Computed values

Compound  Space group  Functional  Remark  Total spin moment per formula unit [μB]
perovskite IrSrO3  -  DFT (r2SCAN)  -  0.99
NiMgO2  I41/amd, #141  r2SCAN+U  -  0.00
Ni7Ta7B2P5  Amm2, #38  DFT (r2SCAN)  -  0.00
Cs2FeO4  P-3m1  r2SCAN+rVV10  -  0.00
CuGaO2  P3m1  DFT-PBEsol  -  0.12
orthorhombic calcium hafnate  Pnma, #62  DFT (r2SCAN)  -  0.00
iron(II) molybdate  I41md, #109  hybrid DFT (HSE06)  -  0.00
Ni5CdO8  P1  PBE+U  another spin order may be lower  2.00
Fe3CdO4  R-3m, #166  HISS  -  0.00
B20 chromium monosilicide  -  hybrid DFT (HSE06)  -  0.59
AlFeBi2O6  R3, #146  DFT (r2SCAN)  other calculations of this phase find no net moment  4.99
Ni5Pd  P-62m, #189  DFT-PBEsol  another spin order may be lower  3.53
RuMn2Br7  C2/m, #12  DFT (r2SCAN)  -  0.00
Fe2CoSe2S  Pmmn, #59  DFT (r2SCAN)  -  0.00
YAg3P2S8  C2/c  r2SCAN+rVV10  -  0.00
ZnHf2N  P63/mmc, #194  r2SCAN+rVV10  -  0.00